MACE-MPA-0 (machine-learned potential) gives Mo2Ir3Au3 (space group Pmmn) (remark: without LO-TO splitting) a maximum zone-center phonon frequency (no LO-TO splitting) of 199 cm⁻¹. r2SCAN with hybrid band edges gives Hf<sub>0.9</sub>Al<sub>0.1</sub>O<sub>1.19</sub>N<sub>0.51</sub> on top of monolayer MoS<sub>2</sub> (remark: a learned potential made the glass; this method failed its lab check) a ΔE<sub>c</sub> (Hf<sub>0.9</sub>Al<sub>0.1</sub>O<sub>1.19</sub>N<sub>0.51</sub> relative to MoS<sub>2</sub>) of 1.854 eV and a ΔE<sub>v</sub> (hole barrier) of 0.437 eV. DFT-r2SCAN gives the point defect P<sub>Sn</sub> in O<sub>0.6</sub>Zn<sub>0.2</sub>Sn<sub>0.2</sub> glass (⟨E<sub>f</sub>⟩ over sites, E<sub>F</sub> = 0 relative to VBM, elemental references b-P (black) and gray Sn) (remark: the same calculation in HSE06 failed its lab check; a learned potential made the glass; only 3 of 6 sites gave a value) an E<sub>f</sub> (q = -1) of 1.53 eV. DFT-r2SCAN gives non-crystalline Cu<sub>0.75</sub>Zr<sub>0.25</sub> (remark: a learned potential made the glass) a density of 8.113 g/cm³ and a ΔE<sub>form</sub> of -0.068 eV atom⁻¹. DFT-HSE06 gives CaMgGe (space group P-62m) (+1.6% uniaxial strain along [0001]) an optical absorption threshold at 10 per micron of 1.701 eV, a R(589 nm) of 59.43 %, a refractive index at 589 nm of 5.551, a k (589 nm) of 3.438, a refractive index at 193 nm of 0.983 and a k (193 nm) of 1.940. DFT-r2SCAN predicts that strontium mononitride (space group C2/m) (for T = 300 K) has a median group velocity v<sub>g</sub> of the heat carriers in the most thermally resistive direction of 1.8 km/s. DFT-r2SCAN predicts that Pt<sub>3</sub>MnSr<sub>2</sub>As<sub>4</sub> (space group P-4m2) has an ω<sub>p</sub> of 3.49 eV, a r.m.s. Fermi speed of 5.73 ×10⁵ m/s, a figure of merit ρ<sub>0λ</sub> of 25.7 ×10⁻¹⁶ Ω m², a lowest free-carrier plasma energy of 2.06 eV, a highest plasma frequency ω<sub>p</sub> in any direction of 4.02 eV and a resistivity scaling figure of merit ρλ for the best axis of 19.8 ×10⁻¹⁶ Ω m². r2SCAN+U gives Co<sub>2</sub>RbF<sub>6</sub> (space group C2/m) a heat of formation of -2.43 eV atom⁻¹. PET-MAD-S 1.6 (machine-learned potential) gives W<sub>2</sub>VSi<sub>6</sub> (space group I4/mmm) a lowest zone-center optical phonon frequency (negative if imaginary) of 117.7 cm⁻¹. DFT-r2SCAN gives InZn<sub>5</sub>Hf<sub>6</sub> (space group Immm) a mean Bader atomic volume of hafnium of 17.0 Å^3, a mean Bader atomic volume of zinc of 18.9 Å^3 and a mean Bader atomic volume of indium of 23.6 Å^3. DFT-r2SCAN predicts that Be<sub>2</sub>CuIr(1 0 0) surface (space group Fm-3m) has a surface energy γ of 2.21 J/m2. r2SCAN+rVV10 gives NpScTl<sub>2</sub>S<sub>4</sub> (space group P2/m) a magnitude of the spin contribution to the neptunium magnetic moment in the presence of SOC of 3.36 μB. DFT-HSE06 gives the point defect V<sub>Zr</sub> in Ti<sub>7</sub>Zr<sub>5</sub>O<sub>24</sub> (space group Pc) (on the 2a site, fractional coordinates 0.78, 0.25, 0.72) a transition level ε(+1/0) measured from the VBM of 1.07 eV, a transition level ε(+1/0) measured down from the CBM of 3.77 eV, a transition level ε(0/-2) measured from the VBM of 1.71 eV, a transition level ε(0/-2) measured down from the CBM of 3.12 eV, a transition level ε(-2/-4) measured from the VBM of 1.86 eV and a transition level ε(-2/-4) measured down from the CBM of 2.98 eV. PET-OMat-S (machine-learned potential) gives WMoO<sub>5</sub> (space group Amm2) a Hill-averaged shear modulus G<sub>H</sub> of 77.30 GPa, a Young's modulus (Voigt–Reuss–Hill average) of 202.2 GPa, a VRH Poisson's ratio of 0.308, a v<sub>L</sub> (polycrystal) of 6.775 km/s, an aggregate shear-wave velocity V<sub>S</sub> of 3.570 km/s and a Debye temperature from elastic constants of 492.2 K. r2SCAN+U gives FeCaF<sub>4</sub> (space group C2/c) an average Ca Bader charge of 1.70 e, an average Fe Bader charge of 1.60 e and an average F Bader charge of -0.82 e. r2SCAN+rVV10 gives TiO<sub>2</sub>(101) (P4<sub>2</sub>/mnm) with a rhombohedral LaAlO<sub>3</sub>(10-11) overlayer, lattice match 2 a work per unit area to separate the interface into two free surfaces of 1.65 J/m2, a minimum interfacial distance of 1.90 Å and an interfacial dipole of -1.40 eV. r2SCAN+rVV10 predicts that the (112) surface of Ba4P2S (space group I-42d) has a surface energy γ of 0.68 J/m2. DFT-r2SCAN predicts that benitoite-type BaSnSi3O9 has a calculated E<sub>g</sub> (direct) of 4.86 eV and a calculated energy gap including spin-orbit interaction of 4.66 eV. DFT-r2SCAN gives Pb<sub>3</sub>Co<sub>2</sub>La<sub>9</sub> (space group P-3m1) a width of the energy window where the principal components of Re ε differ in sign of 0.00 eV, a CIELAB chroma of 7, a color coordinate L* of 74.9, a CIELAB a* of 5, a color coordinate b* of -5 and a minimum plasma energy over polarizations of 2.17 eV. SevenNet-l3i5 (machine-learned potential) gives CdNa<sub>2</sub>SiSeTe<sub>3</sub> (space group Cm) a Hill-averaged shear modulus G<sub>H</sub> of 6.38 GPa, a Young's modulus (Voigt–Reuss–Hill average) of 16.97 GPa, a VRH Poisson's ratio of 0.330, a v<sub>L</sub> (polycrystal) of 2.447 km/s, an aggregate shear-wave velocity V<sub>S</sub> of 1.233 km/s and a Debye temperature from elastic constants of 129.6 K. DFT-PBEsol gives Ga<sub>2</sub>Pt<sub>4</sub>ZrMg (space group Amm2) ((001)-plane biaxial strain: +1%) a volume of 16.3 Å3/atom. r2SCAN+rVV10 predicts that barium selenate (space group Pnma) has a shear modulus of 20 GPa and a Young's modulus E of 53 GPa. HISS gives MnNi2Ga (space group P4/mmm) a net magnetic moment μ of 1.23 μB per atom. As measured, MnNi2Ga (phase not stated) has a saturation moment per atom of 1.04 μB (ground-state moment). DFT-r2SCAN gives O 1s in cubic yttrium oxide (reference: IrO2, in space group 136) a binding energy relative to the valence band maximum of 527.43 eV, a core-level ΔE<sub>b</sub> of -2.57 eV, an initial-state contribution to the core-level shift of -4.25 eV and a final-state part of the XPS binding energy shift of 1.68 eV.